First-principles data

Pd15Y4Zr [P4/mmm] was studied in DFT (r2SCAN), where its energy above the convex hull equals 0.0 meV atom⁻¹, its atomization energy per atom equals 5.07 eV atom⁻¹, its density of states at the Fermi energy equals 0.27 per eV per atom, its Sommerfeld constant without mass enhancement equals 12.6 mJ/(mol K²) and its ρ equals 10.03 g/cm3.

Within DFT (r2SCAN), As3Ge2Zn [Cc] is found to have an energy above the convex hull of 123 meV atom⁻¹, an atomization energy per atom of 3.02 eV atom⁻¹, a density of states at the Fermi energy of 0.33 per eV per atom, a Sommerfeld constant without mass enhancement of 4.62 mJ/(mol K²) and a ρ of 5.13 g/cm3.

Within r2SCAN+U, CoO6PdRh2 [Cmmm] is found to have an energy above the convex hull of 60 meV atom⁻¹, a density of states at the Fermi energy of 0.50 per eV per atom, a Sommerfeld constant without mass enhancement of 11.9 mJ/(mol K²) and a ρ of 7.12 g/cm3.

CoCu2Zr [I4/mmm] was studied in DFT (r2SCAN), where its energy above the convex hull equals 135 meV atom⁻¹, its atomization energy per atom equals 4.63 eV atom⁻¹, its density of states at the Fermi energy equals 0.37 per eV per atom, its Sommerfeld constant without mass enhancement equals 3.48 mJ/(mol K²) and its ρ equals 8.56 g/cm3.

AuNiSb2 [P-3m1] was studied in DFT (r2SCAN), where its energy above the convex hull equals 12 meV atom⁻¹, its atomization energy per atom equals 3.43 eV atom⁻¹, its density of states at the Fermi energy equals 0.40 per eV per atom, its Sommerfeld constant without mass enhancement equals 3.80 mJ/(mol K²), its ρ equals 10.18 g/cm3 and its formation energy with SOC equals -0.135 eV atom⁻¹.

Within DFT (r2SCAN), MnP-type PdGe [Pnma] is found to have an energy above the convex hull of 0.0 meV atom⁻¹, an atomization energy per atom of 4.41 eV atom⁻¹, a density of states at the Fermi energy of 0.26 per eV per atom, a Sommerfeld constant without mass enhancement of 1.22 mJ/(mol K²) and a ρ of 9.21 g/cm3.

RhSrZn4 [Pmma] was studied in DFT (r2SCAN), where its energy above the convex hull equals 50 meV atom⁻¹, its atomization energy per atom equals 2.49 eV atom⁻¹, its density of states at the Fermi energy equals 0.37 per eV per atom, its Sommerfeld constant without mass enhancement equals 5.16 mJ/(mol K²) and its ρ equals 6.49 g/cm3.

Within DFT (r2SCAN), Ta3NbMo8 [Immm] is found to have an energy above the convex hull of 1 meV atom⁻¹, an atomization energy per atom of 6.44 eV atom⁻¹, a density of states at the Fermi energy of 0.41 per eV per atom, a Sommerfeld constant without mass enhancement of 11.6 mJ/(mol K²), a ρ of 11.89 g/cm3 and a formation energy with SOC of -0.168 eV atom⁻¹.

MgRh6As4 [P-6m2] was studied in DFT (r2SCAN), where its energy above the convex hull equals 24 meV atom⁻¹, its atomization energy per atom equals 4.74 eV atom⁻¹, its density of states at the Fermi energy equals 0.44 per eV per atom, its Sommerfeld constant without mass enhancement equals 11.6 mJ/(mol K²) and its ρ equals 9.37 g/cm3.

Within DFT (r2SCAN), Ca2LaRuSr [P4/mmm] is found to have an energy above the convex hull of 80 meV atom⁻¹, an atomization energy per atom of 3.29 eV atom⁻¹, a density of states at the Fermi energy of 0.80 per eV per atom, a Sommerfeld constant without mass enhancement of 9.40 mJ/(mol K²) and a ρ of 3.71 g/cm3.

Within r2SCAN+rVV10, GaSn5Te6 [C2/m] is found to have an energy above the convex hull of 44 meV atom⁻¹, an atomization energy per atom of 3.21 eV atom⁻¹, a density of states at the Fermi energy of 0.32 per eV per atom, a Sommerfeld constant without mass enhancement of 9.1 mJ/(mol K²), a ρ of 6.48 g/cm3 and a formation energy with SOC of -0.252 eV atom⁻¹.

Ru5Si3 [P63/mcm] was studied in DFT (r2SCAN), where its energy above the convex hull equals 68 meV atom⁻¹, its atomization energy per atom equals 6.11 eV atom⁻¹, its density of states at the Fermi energy equals 0.54 per eV per atom, its Sommerfeld constant without mass enhancement equals 10.16 mJ/(mol K²) and its ρ equals 9.30 g/cm3.

Within DFT (r2SCAN), La2Y3Ir2 [C2/m] is found to have an energy above the convex hull of 29 meV atom⁻¹, an atomization energy per atom of 5.55 eV atom⁻¹, a density of states at the Fermi energy of 0.97 per eV per atom, a Sommerfeld constant without mass enhancement of 16.03 mJ/(mol K²), a ρ of 7.74 g/cm3 and a formation energy with SOC of -0.611 eV atom⁻¹.

Within DFT (r2SCAN), NiPdP [P4/nmm] is found to have an energy above the convex hull of 32 meV atom⁻¹, an atomization energy per atom of 4.53 eV atom⁻¹, a density of states at the Fermi energy of 0.61 per eV per atom, a Sommerfeld constant without mass enhancement of 4.35 mJ/(mol K²) and a ρ of 8.46 g/cm3.

Within DFT (r2SCAN), Ge2Pt3Sc2 [Pbam] is found to have an energy above the convex hull of 0.0 meV atom⁻¹, an atomization energy per atom of 5.79 eV atom⁻¹, a density of states at the Fermi energy of 0.23 per eV per atom, a Sommerfeld constant without mass enhancement of 3.71 mJ/(mol K²), a ρ of 11.6 g/cm3 and a formation energy with SOC of -1.071 eV atom⁻¹.

Dy2Co3Si5 [Ibam] was studied in DFT (r2SCAN), where its energy above the convex hull equals 0.0 meV atom⁻¹, its density of states at the Fermi energy equals 0.46 per eV per atom, its Sommerfeld constant without mass enhancement equals 10.8 mJ/(mol K²), its ρ equals 7.31 g/cm3 and its total moment (4f moments not included) equals 0.61 μB per formula unit.

WPd6Ag [P4/mmm] was studied in DFT (r2SCAN), where its energy above the convex hull equals 9 meV atom⁻¹, its atomization energy per atom equals 4.52 eV atom⁻¹, its density of states at the Fermi energy equals 0.33 per eV per atom, its Sommerfeld constant without mass enhancement equals 6.16 mJ/(mol K²), its ρ equals 12.75 g/cm3 and its formation energy with SOC equals -0.085 eV atom⁻¹.

Within DFT (r2SCAN), AgAl3Si2Y3 [P-62m] is found to have an energy above the convex hull of 10 meV atom⁻¹, an atomization energy per atom of 4.56 eV atom⁻¹, a density of states at the Fermi energy of 0.42 per eV per atom, a Sommerfeld constant without mass enhancement of 8.91 mJ/(mol K²) and a ρ of 4.75 g/cm3.

LaAg3Ga2 [C2/m] was studied in DFT (r2SCAN), where its energy above the convex hull equals 81 meV atom⁻¹, its atomization energy per atom equals 3.37 eV atom⁻¹, its density of states at the Fermi energy equals 0.53 per eV per atom, its Sommerfeld constant without mass enhancement equals 7.56 mJ/(mol K²) and its ρ equals 8.05 g/cm3.

Within DFT (r2SCAN), IrMoRh2 [Cmcm] is found to have an energy above the convex hull of 3 meV atom⁻¹, an atomization energy per atom of 6.21 eV atom⁻¹, a density of states at the Fermi energy of 0.73 per eV per atom, a Sommerfeld constant without mass enhancement of 6.92 mJ/(mol K²), a ρ of 14.52 g/cm3 and a formation energy with SOC of -0.301 eV atom⁻¹.

KNp2PdS4 [Cmcm] was studied in DFT (r2SCAN), where its energy above the convex hull equals 15 meV atom⁻¹, its atomization energy per atom equals 4.91 eV atom⁻¹, its density of states at the Fermi energy equals 0.23 per eV per atom, its Sommerfeld constant without mass enhancement equals 4.40 mJ/(mol K²), its ρ equals 6.46 g/cm3 and its formation energy with SOC equals -1.692 eV atom⁻¹.

Al2MnRu3 [Cmmm] was studied in DFT (r2SCAN), where its energy above the convex hull equals 20 meV atom⁻¹, its atomization energy per atom equals 5.43 eV atom⁻¹, its density of states at the Fermi energy equals 0.51 per eV per atom, its Sommerfeld constant without mass enhancement equals 7.14 mJ/(mol K²) and its ρ equals 8.60 g/cm3.

Within DFT (r2SCAN), Cu2F8K [I422] is found to have an energy above the convex hull of 142 meV atom⁻¹, an atomization energy per atom of 3.10 eV atom⁻¹, a density of states at the Fermi energy of 0.94 per eV per atom, a Sommerfeld constant without mass enhancement of 24.4 mJ/(mol K²) and a ρ of 3.02 g/cm3.

Co5CuTe8 [F-43m] was studied in DFT (r2SCAN), where its energy above the convex hull equals 28 meV atom⁻¹, its atomization energy per atom equals 3.39 eV atom⁻¹, its density of states at the Fermi energy equals 0.25 per eV per atom, its Sommerfeld constant without mass enhancement equals 8.1 mJ/(mol K²), its ρ equals 7.47 g/cm3 and its formation energy with SOC equals -0.124 eV atom⁻¹.

Within DFT (r2SCAN), BGeNi5 [P4/mmm] is found to have an energy above the convex hull of 41 meV atom⁻¹, an atomization energy per atom of 4.98 eV atom⁻¹, a density of states at the Fermi energy of 0.72 per eV per atom, a Sommerfeld constant without mass enhancement of 11.97 mJ/(mol K²) and a ρ of 8.69 g/cm3.

Within DFT (r2SCAN), Ir9Sc2Y [R-3m] is found to have an energy above the convex hull of 74 meV atom⁻¹, an atomization energy per atom of 6.95 eV atom⁻¹, a density of states at the Fermi energy of 1.06 per eV per atom, a Sommerfeld constant without mass enhancement of 30.0 mJ/(mol K²), a ρ of 15.66 g/cm3 and a formation energy with SOC of -0.613 eV atom⁻¹.

AuCoSe2 [R-3m] was studied in DFT (r2SCAN), where its energy above the convex hull equals 0.0 meV atom⁻¹, its atomization energy per atom equals 3.56 eV atom⁻¹, its density of states at the Fermi energy equals 0.05 per eV per atom, its Sommerfeld constant without mass enhancement equals 0.44 mJ/(mol K²), its ρ equals 8.72 g/cm3 and its formation energy with SOC equals -0.250 eV atom⁻¹.

Within DFT (r2SCAN), GdPdSb2 [P4/nmm] is found to have an energy above the convex hull of 49 meV atom⁻¹, an atomization energy per atom of 4.17 eV atom⁻¹, a density of states at the Fermi energy of 0.54 per eV per atom, a Sommerfeld constant without mass enhancement of 5.08 mJ/(mol K²), a ρ of 8.82 g/cm3 and a formation energy with SOC of -0.865 eV atom⁻¹.

AuC2SnV4 [P-6m2] was studied in DFT (r2SCAN), where its energy above the convex hull equals 65 meV atom⁻¹, its atomization energy per atom equals 5.47 eV atom⁻¹, its density of states at the Fermi energy equals 0.58 per eV per atom, its Sommerfeld constant without mass enhancement equals 10.88 mJ/(mol K²), its ρ equals 8.75 g/cm3 and its formation energy with SOC equals -0.404 eV atom⁻¹.

BMgPdPt2 [P4/mmm] was studied in DFT (r2SCAN), where its energy above the convex hull equals 99 meV atom⁻¹, its atomization energy per atom equals 5.19 eV atom⁻¹, its density of states at the Fermi energy equals 0.48 per eV per atom, its Sommerfeld constant without mass enhancement equals 5.70 mJ/(mol K²), its ρ equals 12.15 g/cm3 and its formation energy with SOC equals -0.497 eV atom⁻¹.

SrNi4Cu8 [I4/mmm] was studied in DFT (r2SCAN), where its energy above the convex hull equals 53 meV atom⁻¹, its atomization energy per atom equals 3.95 eV atom⁻¹, its density of states at the Fermi energy equals 0.52 per eV per atom, its Sommerfeld constant without mass enhancement equals 16.0 mJ/(mol K²) and its ρ equals 8.23 g/cm3.

GeRh8Sb2 [Immm] was studied in DFT (r2SCAN), where its energy above the convex hull equals 67 meV atom⁻¹, its atomization energy per atom equals 5.04 eV atom⁻¹, its density of states at the Fermi energy equals 0.35 per eV per atom, its Sommerfeld constant without mass enhancement equals 9.1 mJ/(mol K²), its ρ equals 11.05 g/cm3 and its formation energy with SOC equals -0.260 eV atom⁻¹.